[PET-OMat-S (machine-learned potential)] Rh3Ir5 (I-4m2): unit cell volume (16 atoms) = 229.0 Å³, volume per atom = 14.32 Å³
[CHGNet 0.3.0 (machine-learned potential)] Hf3N2 (R3m): unit cell volume (hexagonal axes, 15 atoms) = 211.0 Å³, volume per atom = 14.07 Å³
[revPBE0] rock-salt SnTe (Fm-3m): volume of the unit cell (8 atoms) = 259.4 Å³
[r2SCAN meta-GGA] CrFeIr2 (Pmmm): volume of the conventional unit cell (Z = 1) = 53.44 Å³
[DFT (PBE)] Yb2CdS4 thiospinel: conventional cell volume (56 atoms) = 1406 Å³
[r2SCAN+rVV10] Mn2CoH5Se (I4mm): unit cell volume (Z = 2) = 197.8 Å³
[r2SCAN+D4] Ta2Nb2C3S2 (R3m): unit cell volume (hexagonal axes, Z = 3) = 370.7 Å³
[r2SCAN+SOC] Hf2Zn2Ga (Cmmm): volume of the conventional unit cell = 170.0 Å³, number of formula units Z = 2, volume per atom = 17.00 Å³
[r2SCAN+rVV10] LiPbOBr (Pnma): unit cell volume (16 atoms) = 348.0 Å³
[PET-OMat-S+D3(BJ) (machine-learned potential)] indium(III) sulfide (In2S3) (C2/c): unit cell volume = 453.0 Å³, number of atoms in the cell = 20
[HSE06 hybrid DFT] CoFe (Pnma): unit-cell volume (Z = 4) = 97.22 Å³
[PBE+D3(BJ)] Hg3AsSe4I (P63mc): conventional cell volume (18 atoms) = 514.9 Å³